{"formula": "AlPS4", "sg": "No. 112", "xc": "r2SCAN+rVV10 and r2SCAN", "electron polaron coupling constant α": 1.10, "Eb (electron polaron) [meV]": 59, "electron polaron mass [m0]": 1.5, "Fröhlich α (holes)": 1.11, "stabilisation energy of the hole polaron [meV]": 59, "hole-polaron mass m_pol [m0]": 1.6}
{"formula": "FHO3S", "sg": "No. 19", "xc": "r2SCAN+rVV10 and r2SCAN", "electron polaron coupling constant α": 2.31, "Eb (electron polaron) [meV]": 157, "electron polaron mass [m0]": 0.98, "Fröhlich α (holes)": 7.19, "average LO phonon energy [meV]": 66}
{"formula": "CdCu2S2SiTe2", "sg": "No. 5", "xc": "r²SCAN", "electron polaron coupling constant α": 0.246, "Eb (electron polaron) [meV]": 6.6, "electron polaron mass [m0]": 0.16, "Fröhlich α (holes)": 0.445, "stabilisation energy of the hole polaron [meV]": 12, "hole-polaron mass m_pol [m0]": 0.38}
{"formula": "Cs4SrSn3Se9", "sg": "R3", "xc": "r2SCAN+rVV10 and r2SCAN", "electron polaron coupling constant α": 1.78, "Eb (electron polaron) [meV]": 29, "electron polaron mass [m0]": 0.57, "Fröhlich α (holes)": 5.96, "average LO phonon energy [meV]": 16}
{"formula": "Tl2CS3", "sg": "C2/c", "xc": "r2SCAN+rVV10 and r2SCAN", "electron polaron coupling constant α": 2.14, "Eb (electron polaron) [meV]": 38, "electron polaron mass [m0]": 1.0, "average LO phonon energy [meV]": 17}
{"formula": "olivine-type GeMg2Se4", "xc": "r²SCAN", "electron polaron coupling constant α": 0.995, "Eb (electron polaron) [meV]": 35, "electron polaron mass [m0]": 0.55, "Fröhlich α (holes)": 1.41, "stabilisation energy of the hole polaron [meV]": 50, "hole-polaron mass m_pol [m0]": 1.2}
{"formula": "Ga2O8SbTa", "sg": "No. 65", "xc": "r²SCAN", "electron polaron coupling constant α": 2.40, "Eb (electron polaron) [meV]": 167, "electron polaron mass [m0]": 1.1, "Fröhlich α (holes)": 3.46, "stabilisation energy of the hole polaron [meV]": 249, "hole-polaron mass m_pol [m0]": 3.5}
{"formula": "B6O18Sr7Zr", "sg": "No. 148", "xc": "r²SCAN", "electron polaron coupling constant α": 5.11, "Eb (electron polaron) [meV]": 301, "Fröhlich α (holes)": 12.4, "average LO phonon energy [meV]": 54}
{"formula": "Cu2TeS3", "sg": "Cc", "xc": "r²SCAN", "electron polaron coupling constant α": 0.375, "Eb (electron polaron) [meV]": 8.8, "electron polaron mass [m0]": 0.58, "Fröhlich α (holes)": 0.611, "stabilisation energy of the hole polaron [meV]": 14, "hole-polaron mass m_pol [m0]": 1.6}
{"formula": "AlGaSe4Zn", "sg": "No. 82", "xc": "r²SCAN", "electron polaron coupling constant α": 0.469, "Eb (electron polaron) [meV]": 15, "electron polaron mass [m0]": 0.21, "Fröhlich α (holes)": 0.954, "stabilisation energy of the hole polaron [meV]": 31}